Simulation summary

We ran r2SCAN+rVV10 on CrNb2S6 (C2/m) and found that its constant-volume heat capacity at 50 K is 39.6 J/(mol K), its constant-volume heat capacity at 100 K is 100.8 J/(mol K), its constant-volume heat capacity at 200 K is 173.7 J/(mol K), its constant-volume heat capacity at 298 K is 198.9 J/(mol K), its constant-volume heat capacity at 600 K is 217.8 J/(mol K) and its constant-volume heat capacity at 1000 K is 222.3 J/(mol K).
When GeSb2Se4 (#160) is calculated with r2SCAN+rVV10, the constant-volume heat capacity at 50 K is 85.4 J/(mol K), the constant-volume heat capacity at 100 K is 139.3 J/(mol K), the constant-volume heat capacity at 200 K is 164.5 J/(mol K), the constant-volume heat capacity at 298 K is 170.1 J/(mol K), the constant-volume heat capacity at 600 K is 173.6 J/(mol K) and the constant-volume heat capacity at 1000 K is 174.3 J/(mol K).
We ran r2SCAN+U on Fe3H6KO14S2 (#166) and found that its constant-volume heat capacity at 50 K is 57 J/(mol K), its constant-volume heat capacity at 100 K is 156 J/(mol K), its constant-volume heat capacity at 200 K is 299 J/(mol K), its constant-volume heat capacity at 298 K is 390 J/(mol K), its constant-volume heat capacity at 600 K is 517 J/(mol K) and its constant-volume heat capacity at 1000 K is 575 J/(mol K).
We ran r2SCAN+rVV10 on the strontium bismuth aluminum selenide Sr2BiAlSe5 (#36) and found that its constant-volume heat capacity at 50 K is 95.4 J/(mol K), its constant-volume heat capacity at 100 K is 163.8 J/(mol K), its constant-volume heat capacity at 200 K is 203.4 J/(mol K), its constant-volume heat capacity at 298 K is 214.2 J/(mol K), its constant-volume heat capacity at 600 K is 221.4 J/(mol K) and its constant-volume heat capacity at 1000 K is 223.2 J/(mol K).
We ran r2SCAN on Ge2MgNa4Se6 (#5) and found that its constant-volume heat capacity at 50 K is 121 J/(mol K), its constant-volume heat capacity at 100 K is 226 J/(mol K), its constant-volume heat capacity at 200 K is 291 J/(mol K), its constant-volume heat capacity at 298 K is 308 J/(mol K), its constant-volume heat capacity at 600 K is 320 J/(mol K) and its constant-volume heat capacity at 1000 K is 322 J/(mol K).
When the strontium silver bismuth oxide Sr3AgBiO6 (#167) is calculated with r2SCAN, the constant-volume heat capacity at 50 K is 65 J/(mol K), the constant-volume heat capacity at 100 K is 135 J/(mol K), the constant-volume heat capacity at 200 K is 207 J/(mol K), the constant-volume heat capacity at 298 K is 238 J/(mol K), the constant-volume heat capacity at 600 K is 264 J/(mol K) and the constant-volume heat capacity at 1000 K is 271 J/(mol K).
We ran r2SCAN+rVV10 on NaLiPb2Br6 (R3) and found that its constant-volume heat capacity at 50 K is 140 J/(mol K), its constant-volume heat capacity at 100 K is 205 J/(mol K), its constant-volume heat capacity at 200 K is 236 J/(mol K), its constant-volume heat capacity at 298 K is 243 J/(mol K), its constant-volume heat capacity at 600 K is 248 J/(mol K) and its constant-volume heat capacity at 1000 K is 249 J/(mol K).
When the strontium magnesium silicide SrMg3Si2 (#12) is calculated with r2SCAN, the constant-volume heat capacity at 50 K is 31.2 J/(mol K), the constant-volume heat capacity at 100 K is 81.6 J/(mol K), the constant-volume heat capacity at 200 K is 124.8 J/(mol K), the constant-volume heat capacity at 298 K is 137.4 J/(mol K), the constant-volume heat capacity at 600 K is 146.4 J/(mol K) and the constant-volume heat capacity at 1000 K is 148.8 J/(mol K).